Simulation summary

r²SCAN gives La on Al's site next to Zr on Al's site in α-Al2O3 (R-3c) a binding energy E_b (isolated defects minus complex) for La_Al•• + Zr_Al• -> (La_Al–Zr_Al)••• of -0.34 eV, a binding energy E_b (isolated defects minus complex) for La_Al• + Zr_Al• -> (La_Al–Zr_Al)•• of 0.01 eV, a binding energy E_b (isolated defects minus complex) for La_Al× + Zr_Al• -> (La_Al–Zr_Al)• of 0.36 eV, a binding energy E_b (isolated defects minus complex) for La_Al× + Zr_Al× -> (La_Al–Zr_Al)× of 0.47 eV and a binding energy E_b (isolated defects minus complex) for La_Al× + Zr_Al′ -> (La_Al–Zr_Al)′ of 0.86 eV.
HSE06 predicts that substitutional Si on the Sb site complexed with substitutional Be on the Ga site (Si_Sb–Be_Ga) in GaSb-I has a binding energy E_b (isolated defects minus complex) for Be_Ga′ + Si_Sb′ -> (Be_Ga–Si_Sb)′′ of -0.50 eV.
PBE0 gives O on N's site next to a vacancy of N in beta-Si3N4 (P63/m) (remark: the host may rearrange around O_N(0)) a binding energy E_b (isolated defects minus complex) for O_N× + Va_N′ -> (O_N–Va_N)′ of 1.54 eV.
HSE06 gives a vacancy of Se next to a vacancy of W in 2H-WSe2 (P63/mmc) a binding energy E_b (isolated defects minus complex) for Va_Se× + Va_W× -> (Va_Se–Va_W)× of 2.21 eV.
HSE06 gives a vacant Ga site complexed with substitutional Cd on the Ga site (Va_Ga–Cd_Ga) in wurtzite GaN (No. 186) (remark: Cd_Ga–v_Ga(0) can rearrange into a lower defect; the host may rearrange around Cd_Ga–v_Ga(0); Cd_Ga–v_Ga can rearrange into a lower defect) a binding energy E_b (isolated defects minus complex) for Cd_Ga′ + Va_Ga• -> (Cd_Ga–Va_Ga)× of 1.07 eV.
HSE06 predicts that a vacant Al site complexed with substitutional Mg on the Al site (Va_Al–Mg_Al) in rhombohedral perovskite LaAlO3 (remark: a level of Mg_Al–v_Al may be missing) has a binding energy E_b (isolated defects minus complex) for Mg_Al′ + Va_Al′′′ -> (Mg_Al–Va_Al)′′′′ of -0.56 eV.
PBE0 predicts that a F interstitial complexed with substitutional O on the F site (F_i–O_F) in α-CaF2 (remark: O_F–F_i(+1) has rearranged away from the named sites; the host may rearrange around O_F(+1)) has a binding energy E_b (isolated defects minus complex) for O_F• + F_i× -> (O_F–F_i)• of 1.59 eV.
r²SCAN gives N on a lattice site complexed with Al on a lattice site (N_Si–Al_Si) in diamond cubic Si (No. 227) a binding energy E_b (isolated defects minus complex) for Al_Si′ + N_Si• -> (Al_Si–N_Si)× of 1.58 eV and a binding energy E_b (isolated defects minus complex) for Al_Si′ + N_Si× -> (Al_Si–N_Si)′ of 1.02 eV.
PBE0 predicts that a vacant O site complexed with substitutional N on the O site (Va_O–N_O) in monoclinic ZrO2 (No. 14) has a binding energy E_b (isolated defects minus complex) for N_O•• + Va_O•• -> (N_O–Va_O)•••• of -0.29 eV, a binding energy E_b (isolated defects minus complex) for N_O′ + Va_O•• -> (N_O–Va_O)• of 0.80 eV, a binding energy E_b (isolated defects minus complex) for N_O′ + Va_O• -> (N_O–Va_O)× of 0.47 eV and a binding energy E_b (isolated defects minus complex) for N_O′ + Va_O× -> (N_O–Va_O)′ of 0.14 eV.
HSE06 gives N on As's site next to a vacancy of Ga in zinc-blende GaAs (F-43m) (remark: v_Ga can rearrange into a lower defect) a binding energy E_b (isolated defects minus complex) for p-type limit, E_F = E_v of 0.17 eV, a binding energy E_b (isolated defects minus complex) for E_F = E_v + E_g/2 of 0.48 eV, a binding energy E_b (isolated defects minus complex) for n-type limit, E_F = E_c of 0.50 eV and a binding energy E_b (isolated defects minus complex) for neutral pair from neutral constituents of 0.17 eV.
HSE06 predicts that K in an interstitial position complexed with substitutional Zr on the Si site (K_i–Zr_Si) in alpha-quartz SiO2 (No. 154) has a binding energy E_b (isolated defects minus complex) for Zr_Si× + K_i• -> (Zr_Si–K_i)• of 0.21 eV.
HSE06 predicts that a Ga interstitial complexed with substitutional Be on the Ga site (Ga_i–Be_Ga) in monoclinic Ga2O3 (remark: Be_Ga–Ga_i(+2) has rearranged away from the named sites) has a binding energy E_b (isolated defects minus complex) for Fermi level at the host's own trapped hole's level of 1.80 eV, a binding energy E_b (isolated defects minus complex) for E_F = E_v + E_g/2 of 3.07 eV, a binding energy E_b (isolated defects minus complex) for n-type limit, E_F = E_c of 1.84 eV and a binding energy E_b (isolated defects minus complex) for neutral pair from neutral constituents of 4.82 eV.
PBE0 gives antisite N on the B sublattice complexed with substitutional C on the B site (N_B–C_B) in h-BN (No. 194) (remark: some electrons of C_B–N_B(-2) may be the host's own; the host may rearrange around N_B(-1)) a binding energy E_b (isolated defects minus complex) for C_B′ + N_B′ -> (C_B–N_B)′′ of 1.85 eV.
HSE06 predicts that Ge on a lattice site complexed with Al on a lattice site (Ge_C–Al_C) in diamond (C) has a binding energy E_b (isolated defects minus complex) for Al_C• + Ge_C× -> (Al_C–Ge_C)• of 1.62 eV, a binding energy E_b (isolated defects minus complex) for Al_C× + Ge_C× -> (Al_C–Ge_C)× of -0.81 eV and a binding energy E_b (isolated defects minus complex) for Al_C′ + Ge_C× -> (Al_C–Ge_C)′ of -3.01 eV.
HSE06 gives an O interstitial complexed with an O interstitial (O_i–O_i) in HfZrO4 (No. 7) (modeled as an ordered alloy) (remark: the host may rearrange around O_i–O_i(+4); O_i–O_i(+4) may not be converged; the host may rearrange around O_i(+2)) a binding energy E_b (isolated defects minus complex) for O_i•• + O_i•• -> (O_i–O_i)•••• of 0.20 eV.
r²SCAN predicts that substitutional Mg on the Al site complexed with substitutional Hf on the Al site (Mg_Al–Hf_Al) in wurtzite AlN has a binding energy E_b (isolated defects minus complex) for Hf_Al• + Mg_Al× -> (Hf_Al–Mg_Al)• of 0.19 eV, a binding energy E_b (isolated defects minus complex) for Hf_Al• + Mg_Al′ -> (Hf_Al–Mg_Al)× of 0.62 eV and a binding energy E_b (isolated defects minus complex) for Hf_Al× + Mg_Al′ -> (Hf_Al–Mg_Al)′ of 0.18 eV.